First-principles data

HSE06 gives C₂₄H₃₆N₂NiO₈ (P1, No. 1) a calculated energy band gap of 4.97 eV. HSE06 gives La₂S₃ (R3̄c, No. 167) a calculated energy band gap of 3.65 eV. In experiments on La2S3 (phase not stated), the band gap is 2.91 eV. rMS-RPBEl gives YbRuIn2 (Cmcm) (remark: 4f levels left out) a calculated energy band gap of 0.00 eV. HISS gives TaRuNiCu (Pmmm, No. 47) ((001) plane strained biaxially by -1.6%) a calculated energy band gap of 0.00 eV. rev-vdW-DF2 predicts that Sc3InTe6 (R3m) (remark: doubtful: the gap is so narrow that the bands may be crossed or inverted) has a calculated energy band gap of 0.03 eV. r2SCAN predicts that CaLa₂Pd (001) (Pnma, No. 62) (film 9.6 angstroms in thickness) has a calculated energy band gap of 0.00 eV. HSE06 gives In₅GaN₂Bi₄ (C2, No. 5) a calculated energy band gap of 0.00 eV. HSE06 gives C14H10O5 (P-1) a calculated energy band gap of 3.97 eV. HSE06 predicts that RbHgAuSe₂ (P2/c, No. 13) has a calculated energy band gap of 1.94 eV. r2SCAN gives CaIrZn₃ (Cmcm, No. 63) a calculated energy band gap of 0.00 eV. HSE06 gives Sr₂Ir₃O₈ (C2/m, No. 12) a calculated energy band gap of 1.43 eV. HSE06 predicts that TaVCu₆Zn₄ (I4/mmm, No. 139) has a calculated energy band gap of 0.00 eV.